DFT results

| crystal | space group | system | theory | remark | result |
|---|---|---|---|---|---|
| LiH | Fm-3m | self-trapped electron | r²SCAN | no self-trapped carrier was found | E_ST 0.00 eV |
| BeGeN₂ | Pna2₁ | electron self-trapping | r²SCAN | no self-trapped carrier was found | E_ST 0.00 eV |
| SrSi₆N₈ | Imm2 | self-localized hole | r²SCAN | - | E_ST 0.30 eV; energy level above the valence band maximum 1.08 eV; energy cost of the lattice distortion 0.78 eV; barrier height for site-to-site hopping 0.12 eV |
| As₂Se₃ | Pnma | electron self-trapping | r2SCAN+rVV10 | The perfect crystal gains by a distortion that a defect or a carrier set off in another calculation, so it is probably unstable at 0 K, and these numbers are for the undistorted form; no self-trapped carrier was found | E_ST 0.00 eV |
| BaSr₂F₆ | I4/mmm | self-localized hole | r²SCAN | - | E_ST 1.76 eV; energy level above the valence band maximum 4.50 eV; energy cost of the lattice distortion 2.74 eV |
| Ag2Al2SeS3 | C2 | self-trapped hole | r²SCAN | no self-trapped carrier was found | E_ST 0.00 eV |
| roterbärite (BiCuPdSe₃) | - | electron self-trapping | r²SCAN | no self-trapped carrier was found | E_ST 0.00 eV |
| SnS₂ | Fd3̄m | self-localized hole | r²SCAN | - | E_ST 0.11 eV; energy level above the valence band maximum 0.93 eV; energy cost of the lattice distortion 0.82 eV |